Simulation summary

Ba3SrGa2 (Pmc21) by r2SCAN -> average net Bader charge per Ba atom 0.94 e, average net Bader charge per Sr atom 1.19 e, average net Bader charge per Ga atom -2.00 e
Ba4In2Te2S5 (#127), temp. 300 K by r2SCAN+rVV10 -> frequency ω at which the normalized cumulative κL reaches 50% 34 1/cm, frequency ω at which the normalized cumulative κL reaches 90% 84 1/cm
Ti5MoN6 (#194) by r2SCAN -> atomic volume 9.6 A^3/atom
CuPd5 (#155) by r2SCAN -> density 11.33 g/cm³, mean nearest-neighbour (NN) spacing 2.721 Å, lattice parameter a 4.721 Å, cell length c 13.57 Å, mean distance between the copper site and the 12 closest atoms 2.739 Å
Ca2AuZn4Ga3 (#115) by r2SCAN -> Re εr at 633 nm wavelength -5.6, absorptive part ε2 of the complex permittivity for 633 nm light 15
BaZnO2 (barium zincate) (#63) by r2SCAN -> electron effective mass 0.37 m0
K2CaCdBi2 (#72) by r2SCAN+rVV10 -> Bi quadrupolar coupling magnitude 450 MHz, highest pure quadrupole resonance frequency of bismuth 72.3 MHz
amorphous Ta0.7La0.3O2.2/4H-SiC stack by r2SCAN (remark: a learned potential made the glass) -> insulator density 7.26 g/cm³, gate dielectric optical permittivity ε_opt 4.11
Pd8Ag (#139) by r2SCAN -> Pd 4d contribution to N(EF) in states per eV per Pd atom 1.42, Ag 4d contribution to N(EF) in states per eV per Ag atom 0.24
MgSe (magnesium selenide) (#217) by HSE06 -> onset energy of strong light absorption (abs. coeff. 10/μm) 4.875 eV, spectral reflectance at 589 nm 10.47 %, index of refraction at 589 nm 1.956, imaginary refractive index (589 nm) 0.000, index of refraction at 193 nm 2.287, imaginary refractive index (193 nm) 1.222; vs experiment: MgSe (phase not stated): refractive index 2.42 (at 589 nm)
Pt9AgZn2 (#123) by r2SCAN -> perceptual lightness L* 86, colour parameter a* 1, b* coordinate in CIELAB colour space 5, CIELAB chroma 5
PrRu4B4(310) surface (#86) by r2SCAN -> workfunction 4.16 eV
CsTi4Ge2Si2Te4 (#21) by r2SCAN -> shear modulus 28 GPa, elastic modulus 69 GPa
Sc6SeO12 (#148), temp. 600 K by r2SCAN -> lattice thermal conductivity along the a axis within a single 100 nm grain 2.9 W/(m·K), grain-interior phonon thermal conductivity parallel to b at 100 nm grain size 2.9 W/(m·K), lattice thermal conductivity along the c axis within a single 100 nm grain 3.4 W/(m·K)
SrMgTiPt2 (I-4m2) by r2SCAN -> elastic stiffness C11 124 GPa, elastic stiffness C12 71.2 GPa, elastic stiffness C13 78.5 GPa, elastic stiffness C33 140 GPa, elastic stiffness C44 26.5 GPa, elastic stiffness C66 42.2 GPa
Ba3In3Al2 (Cmcm) by r2SCAN -> worst-axis ρ0λ 71.0 ×10⁻¹⁶ Ω m²
CuGaF6 (#148), temp. 300 K by r2SCAN -> lattice thermal conductivity along the a axis within a single 100 nm grain 8.1 W/(m·K), grain-interior phonon thermal conductivity parallel to b at 100 nm grain size 8.1 W/(m·K), lattice thermal conductivity along the c axis within a single 100 nm grain 11 W/(m·K)
wurtzite GaN (P63mc), B on Ga's site next to Ge on Ga's site by r2SCAN -> E_bind for B_Ga^{0} + Ge_Ga^{+} -> (B_Ga–Ge_Ga)^{+} (energy cost of separating the pair) -0.03 eV
(H3O)VF6 (P-1) by r2SCAN+rVV10 shifted to the HSE06 gap -> long-wavelength refractive index 1.69, electronic part of the relative permittivity (εel) 2.85, index of refraction at 589 nm 1.73, Δn (long-wavelength limit) 0.030, optical birefringence at 589 nm 0.030, V-number 25
BaAg2Bi2O6 (#12) by r2SCAN -> g(EF) 0.043 per eV per atom
Y3Sc (#44) by r2SCAN (remark: metallic, and in good metals electrons carry most of the heat) -> B/G 1.51, speed of sound (longitudinal) 4.45 km/s, mean sound speed 2.92 km/s, amorphous limit of the lattice thermal conductivity 0.54 W/(m·K)
ZrIn (P4/mmm) by r2SCAN (remark: metallic, and in good metals electrons carry most of the heat) -> electron thermal conductivity ke at 300 K (WF law) 49 W/(m·K), B/G 1.83, speed of sound (longitudinal) 4.73 km/s, shear sound velocity 2.66 km/s, mean sound speed 2.95 km/s, θD 314 K, amorphous limit of the lattice thermal conductivity 0.71 W/(m·K)
La3Zn2Al7 (#166) by r2SCAN -> width of the photon-energy range with hyperbolic dispersion 0.00 eV, interband ε2 averaged over 800–2500 nm 55
CsCl-type YCd(111) surface, outermost layer Y, subsurface Cd by r2SCAN -> workfunction 2.61 eV
AgAsSe (#62) by r2SCAN+rVV10 -> elastic stiffness C44 17.3 GPa, elastic stiffness C55 17.6 GPa, elastic stiffness C66 0.3 GPa
K2WBr4F2 (C2/m) by r2SCAN+U+rVV10 -> formation energy per atom -1.82 eV per atom
amorphous 81.7HfO2–18.3Al2O3 (mol%) by r2SCAN (remark: a learned potential made the glass) -> DC dielectric constant 15.819
V4WAl (#65) by r2SCAN -> V 3d contribution to N(EF) in states per eV per V atom 1.06, W 5d contribution to N(EF) in states per eV per W atom 0.36, Al 3p contribution to N(EF) in states per eV per Al atom 0.19
AgCuF3 (#2) by r2SCAN -> shear modulus 19.5 GPa, elastic modulus 53.7 GPa, Poisson ratio 0.38, density 6.11 g/cm³, K 72.9 GPa, universal anisotropy index (5G_V/GR + KV/KR − 6) 0.36
Ba2PtO3 (#71) by r2SCAN (remark: has imaginary modes) -> electronic part of the relative permittivity (εel) 5.31, refractive index (RI) 2.30, birefringence 0.211, below-bandgap Fresnel reflectance 0.156, optical polarizability 14.9 Å³ per formula unit, highest polar LO phonon frequency 663 1/cm
Al(100) (Fm-3m) on a ZnSb(100) (Pbca) substrate by r2SCAN+rVV10 (remark: this method failed a lab check: work of separation) -> W_sep 0.932 J/m^2
SrZrN2 (#166) by HSE06 -> atomic volume 14.4 A^3/atom